Computed values

* Fm-3m CeO2(110) on P6/mmm Li3N(10-10): r2SCAN+rVV10 work of separation W_sep 1.86 J/m², smallest cross-interface atomic separation 1.89 Å, interface dipole 0.70 eV
* bcc Na (110)/monoclinic Ti8Se3 (001) stack: r2SCAN+rVV10 work of separation W_sep 0.997 J/m², smallest cross-interface atomic separation 2.80 Å, Φ(Na) − Φ(Ti8Se3) -0.810 eV
* tetragonal MoSi2 (110)/hexagonal Al5C3N (0001) stack: r2SCAN+rVV10 (remark: this method failed a lab check: work of separation) work of separation W_sep 1.23 J/m²
* In (101) on top of scheelite-structured SrMoO4 (112): r2SCAN+rVV10 (remark: this method failed a lab check: a work of adhesion's change between two substrates) work of separation W_sep 0.47 J/m², work of adhesion (capped at twice the metal surface energy) 0.47 J/m², Young's contact angle 95 degrees
* Fm-3m CaO(100) on P2/c ScTaO4(11-1): r2SCAN+rVV10 work of separation W_sep 1.12 J/m², smallest cross-interface atomic separation 1.97 Å, interface dipole -2.42 eV
* cubic BaTe (100)/tetragonal SrWO4 (001) stack: r2SCAN+rVV10 work of separation W_sep 0.409 J/m², smallest cross-interface atomic separation 2.84 Å, interface dipole 0.137 eV
* monoclinic Li3TaO4 (001)/tetragonal RbN3 (001) stack: r2SCAN+rVV10 work of separation W_sep 0.580 J/m², smallest cross-interface atomic separation 2.15 Å, interface dipole 3.05 eV
* Ag (001) on top of rock salt-structured TaC (001): r2SCAN+rVV10 work of separation W_sep 1.68 J/m², work of adhesion (capped at twice the metal surface energy) 1.68 J/m², Young's contact angle 72.8 degrees, vertical distance across the interface 2.46 Å
* orthorhombic perovskite NaMgF3 (010)/TiO2 (112) [I41/amd] stack: r2SCAN+rVV10 work of separation W_sep 1.09 J/m², smallest cross-interface atomic separation 1.96 Å, interface dipole -0.975 eV
* P63/mmc Nb2AlC(10-10) on R-3m BaSiF6(11-20): r2SCAN+rVV10 (remark: this method failed a lab check: work of separation) work of separation W_sep 0.308 J/m²
* hexagonal MoS2 (0001)/α-Al4SiC4 (10-10) stack: r2SCAN+rVV10 work of separation W_sep 0.91 J/m², smallest cross-interface atomic separation 1.79 Å, interface dipole 0.87 eV
* tetragonal SrS2 (100)/tetragonal BiOI (001) stack, fit 2: r2SCAN+rVV10 work of separation W_sep 0.301 J/m², smallest cross-interface atomic separation 3.60 Å, interface dipole 0.165 eV
* I4/mcm Ta5Ge3(110) on P63/mmc Ti2GaN(0001): r2SCAN+rVV10 work of separation W_sep 4.88 J/m², smallest cross-interface atomic separation 2.74 Å, Φ(Ta5Ge3) − Φ(Ti2GaN) -0.77 eV
* orthorhombic BaTiO3 (010)/monoclinic AlGa3N4 (010) [wurtzite (11-20)] stack: r2SCAN+rVV10 work of separation W_sep 1.57 J/m², smallest cross-interface atomic separation 1.81 Å
* tetragonal BaTe3 (100)/trigonal ThCu2P2 (0001) stack: r2SCAN+rVV10 work of separation W_sep 0.462 J/m², smallest cross-interface atomic separation 2.57 Å, interface dipole -0.0312 eV
* Pbcm CaNb2O4(010) on Pnma LaBO3(011): r2SCAN+rVV10 work of separation W_sep 2.42 J/m², smallest cross-interface atomic separation 2.27 Å, interface dipole 0.58 eV